First-principles data

compound & space group & method & result \\
\hline
HfTiBi & Pnma & DFT (r2SCAN) & magnitude of ms(Ti) with SOC 0.59 Bohr magnetons \\
Tl2AgMnBr5 & Cmc21 & r²SCAN+U+rVV10 & magnitude of ms(Mn) with SOC 4.58 Bohr magnetons \\